Computed values

tetragonal TiMnPd6 (space group P4/mmm), at 10 GPa by SevenNet-l3i5 (machine-learned potential) => volume 14 Å³/atom
trigonal In3PAsSb (space group P3m1) by DFT-PBEsol => formation energy -0.1 eV/atom
ScV/a-Al2O3 by DFT (r2SCAN) (remark: a learned potential made the glass) => work function of the parted electrode 3.11 eV, unrelaxed work of separation 3.81 J/m²
hexagonal MgAg2In (space group P63/mmc) by DFT (r2SCAN) => field gradient Vzz (Mg) -0.63 ×10²¹ V/m², field gradient's asymmetry (Mg) 0.00, quadrupole coupling size (Mg) 3.02 MHz, highest NQR line (Mg) 0.907 MHz, field gradient Vzz (Ag) -2.38 ×10²¹ V/m², field gradient's asymmetry (Ag) 0.00
cubic Li2MgSi (space group P-43m) by HSE06 with spin–orbit coupling => undoped carriers of each sign (300 K) 3.4e+15 per cm³, undoped carriers of each sign (600 K) 1.1e+18 per cm³, undoped carriers of each sign (900 K) 9.5e+18 per cm³
GdIr2Ga2 (space group I4/mmm) by DFT-PBEsol => lowest optical phonon at the zone centre (negative if imaginary) 75.79 cm⁻¹
tetragonal ZrNbBi (space group I4/mmm) by DFT (r2SCAN) => calculated band gap with spin-orbit coupling 0.00 eV
monoclinic FeReBr7 (space group Pc) by r2SCAN+U+rVV10 => energy above hull 58 meV/atom, density 4.95 g/cm³, formation energy with spin-orbit coupling -0.450 eV/atom
tetragonal Ag2CdSiS4 (space group I-4) by DFT (r2SCAN) => volume 22 Å³/atom
monoclinic dilithium tartrate (space group P21/c) by r2SCAN+rVV10 => elastic constant (C11) 63.2 GPa, elastic constant (C12) 19.4 GPa, elastic constant (C13) 27.7 GPa, elastic constant (C22) 107 GPa, elastic constant (C23) 29.9 GPa, elastic constant (C33) 39.3 GPa
monoclinic Rb2TbHoTe4 (space group P2/m) by r2SCAN+rVV10 shifted to the HSE06 gap (remark: 4f levels left out) => calculated onset above band gap 0.92 eV, onset of direct absorption at 10 per μm 2.92 eV, direct absorption at 589 nm 0.0090 per μm, efficiency of an ideal solar cell 0.5 μm thick by direct absorption 4.5 %
Cs3Au2Br (space group Immm) by hybrid DFT (HSE06) => lowest optical phonon at the zone centre (negative if imaginary) 26.58 cm⁻¹
tetragonal ScHfAl (space group I4mm) by DFT (r2SCAN) => nearest neighbours (Hf–Al) 2.95 Å, nearest neighbours (Sc–Al) 3.01 Å
monoclinic CoVBr6 (space group C2/m) by r2SCAN+U+rVV10 shifted to the HSE06 gap => calculated onset above band gap 0.18 eV, onset of direct absorption at 10 per μm 1.77 eV, efficiency of an ideal solar cell 0.5 μm thick by direct absorption 26.2 %
monoclinic Li2Sc2ZrSe6 (space group C2/m) by DFT (r2SCAN) => quadrupole coupling size (Sc) 3.34 MHz, highest NQR line (Sc) 0.672 MHz, field gradient Vzz (Zr) -1.99 ×10²¹ V/m², field gradient's asymmetry (Zr) 0.23, quadrupole coupling size (Zr) 8.48 MHz, highest NQR line (Zr) 2.52 MHz
monoclinic Mg2Ge3O8 (space group C2/m) by DFT (r2SCAN) => calculated band gap 4.2 eV